Simulation summary

[r2SCAN + SOC] BaIn2F8 (space group C2/m, monoclinic), electrons: thermopower at 900 K for a doping level of 1e+18 cm⁻³ = -545 uV/K, thermopower at 900 K for a doping level of 1e+19 cm⁻³ = -348 uV/K, thermopower at 900 K for a doping level of 1e+20 cm⁻³ = -165 uV/K